Simulation summary

formula  symmetry  system  method  remark  result
monoclinic Pt2Rh2W  C2/m  -  r²SCAN  -  unscreened Drude ħω_p 4.63 eV; lowest of the three principal unscreened plasma energies 4.27 eV; plasmonic figure of merit −ε′/ε″ at 633 nm 0.05; absorptance averaged over the solar spectrum in the opaque limit 31 %; visible light transmittance of a 10 nm film 8 %; hyperbolic bandwidth 0.00 eV
orthorhombic Ba3In5Pd6  Immm  -  r²SCAN  -  mean atoms-in-molecules (AIM) basin volume for Ba 26.3 Å^3; mean atoms-in-molecules (AIM) basin volume for Pd 22.2 Å^3; mean atoms-in-molecules (AIM) basin volume for In 24.7 Å^3
amorphous Ti56Ta18Si14Zr12  -  -  r²SCAN  a learned potential made the glass; some cells are partly ordered  constant-volume specific heat (harmonic approximation, 100 K) 0.195 J g⁻¹ K⁻¹; constant-volume specific heat (harmonic approximation, 150 K) 0.254 J g⁻¹ K⁻¹; constant-volume specific heat (harmonic approximation, 200 K) 0.284 J g⁻¹ K⁻¹; constant-volume specific heat (harmonic approximation, 250 K) 0.301 J g⁻¹ K⁻¹; constant-volume specific heat (harmonic approximation, 300 K) 0.311 J g⁻¹ K⁻¹; constant-volume specific heat (harmonic approximation, 400 K) 0.321 J g⁻¹ K⁻¹
tetragonal AgBiCr4O14  I4  -  r²SCAN  -  number of 3d electrons per chromium atom in filled states 3.9; occupied Cr 3d band center relative to the valence band maximum -4.22 eV; number of 2p electrons per oxygen atom in filled states 4.6; occupied O 2p band center relative to the valence band maximum -2.82 eV
tetragonal ordered NiIn0.5Ga0.5  P4/mmm  -  r²SCAN  -  plasma frequency 6.54 eV; √⟨v_F²⟩ 7.35 ×10⁵ m/s; resistivity–mean free path product (ρλ) 8.61 ×10⁻¹⁶ Ω m²; smallest principal plasma frequency 5.94 eV; plasma frequency along the direction where it is highest 6.82 eV; ρλ product along the best axis 7.83 ×10⁻¹⁶ Ω m²
α-aluminum(III) oxide  -  defect pair of a Ga-on-Al substitution and a Zn-on-Al substitution  r²SCAN  some electrons of Ga_Al–Zn_Al(-3) may be the host's own  E(3−/−) - E_VBM 7.09 eV
monoclinic Be2F5Na  C2  -  r²SCAN  -  cell volume per atom 12.2 Å^3/atom
Sr4Ti3IrO12  P4/m  -  r²SCAN  -  hull distance 0.0 meV/atom; cohesive energy of the solid 6.18 eV/atom; ρ_calc 6.09 g/cm3; energy of formation including the spin-orbit interaction -3.064 eV/atom
orthorhombic Cu2MnS3  Fdd2  -  r2SCAN, from the optical spectrum  -  Drude plasma frequency 3.80 eV
orthorhombic Ag2S4SiSr  I222  -  HSE06 with spin-orbit coupling  -  difference between the direct and fundamental band gaps (HSE06+SOC) 0.40 eV; HSE06 energy gap without minus with spin-orbit interaction 0.01 eV
triclinic C14H11Cl3N4O2  P-1  -  HSE  -  calculated energy band gap 4.25 eV
triclinic K2N2O5  P1  -  r2SCAN shifted to the HSE06 gap  -  refractive index n for 589 nm light polarised at 29° to the c axis 1.36; principal refractive index at 589 nm (37° from b) 1.54; principal refractive index at 589 nm (48° from a) 1.68
Li3MnNp3Se8  R-3m  -  r²SCAN  -  calculated Eg (insulating spin channel) 2.46 eV
forsterite (Mg2SiO4)  Pnma  -  r²SCAN  -  avg. on-site spring constant k of Mg 172 N/m; avg. on-site spring constant k of Si 758 N/m; avg. on-site spring constant k of O 299 N/m
hexagonal Ca3CoIn3Sn2  P-62m  -  r²SCAN  -  Co quadrupolar coupling constant CQ (absolute value) 59.8 MHz; frequency of the uppermost Co NQR line 12.8 MHz; Vzz(In) -8.48 ×10²¹ V/m²; asymmetry parameter of the electric field gradient at In 0.30; In quadrupolar coupling constant CQ (absolute value) 158 MHz; frequency of the uppermost In NQR line 26.2 MHz
cubic InSnZn4  F-43m  -  r²SCAN  -  density of electronic states at εF 0.39 per eV per atom
P-3m1 PtSe2(0001) on R-3m NaTlO2(10-14)  -  -  r2SCAN+rVV10 with HSE06 band edges  this method failed a lab check: a barrier's change between two metals on one substrate  φBn 0.645 eV; φBp 1.18 eV
Ca2MgSbAs  Cmc21  -  r2SCAN+rVV10  -  vibrational Helmholtz free energy at 50 K 29 meV/atom; vibrational Helmholtz free energy at 100 K 25 meV/atom; vibrational Helmholtz free energy at 200 K 6 meV/atom; vibrational Helmholtz free energy at 298 K -25 meV/atom; vibrational Helmholtz free energy at 600 K -163 meV/atom; vibrational Helmholtz free energy at 1000 K -404 meV/atom
Ca3Lu4O9  R3  -  r²SCAN  -  electron effective mass m* 0.44 m₀
cubic CoMn2Zn  F-43m  (110) facet, 4.0 Å slab  HSE  -  maximum local spin moment 4.258 Bohr magnetons
trigonal Ga2O8P2Sn  P-3  -  BEEF-vdW  -  cell volume per atom 15.7 Å^3/atom
orthorhombic AlCa2Si3  Imm2  -  r²SCAN  -  real part of the dielectric constant at a wavelength of 633 nm -0.19; ε2 at 633 nm 11
triclinic Ca3CuNi4O15Sr3  P1  -  r²SCAN  -  ρ_calc 4.87 g/cm3; signed distance to the hull of all other phases (positive above) 62 meV/atom; cohesive energy of the solid 4.95 eV/atom
CsNaSe  P4/nmm  -  derived from the RPA on a second structure type (on r2SCAN's orbitals)  -  absolute value of the energy difference ΔE with respect to the half-Heusler (C1_b) polymorph in the random-phase approximation 255 meV/atom